Simulation summary

We ran DFT-r2SCAN on Na2ZnSnS4 (I-42m) and found that its unit cell volume (16 atoms) is 396.5 Å³. We ran MACE-MPA-0 (machine-learned potential) on cobalt bismuth oxide (Co3BiO8) (R-3m, rhombohedral) and found that its unit cell volume (hexagonal axes, Z = 3) is 431.5 Å³. We ran DFT-r2SCAN on beta′-MoO3 and found that its unit cell volume is 429.2 Å³, its number of formula units Z is 8 and its volume per atom is 13.41 Å³. We ran DFT-r2SCAN on lithium iron nitride (Li5Fe2N4) (I222, orthorhombic) and found that its unit cell volume is 210.5 Å³ and its number of atoms in the cell is 22. When Cs2SnCl4Br2 (I4/mmm, tetragonal) is calculated with DFT (LDA), the unit cell volume is 530.7 Å³, the number of formula units Z is 2 and the volume per atom is 29.48 Å³. When spinel MnRh2O4 is calculated with DFT-PBE (remark: not the ground state), the unit cell volume is 651.9 Å³ and the number of formula units Z is 8. When cubic CsHgCl3 (Pm-3m) is calculated with r²SCAN+rVV10, the unit cell volume is 147.3 Å³, the number of formula units Z is 1 and the volume per atom is 29.46 Å³. We ran r²SCAN+rVV10 on 3R-WSe2 and found that its unit cell volume (hexagonal axes, 9 atoms) is 186.5 Å³.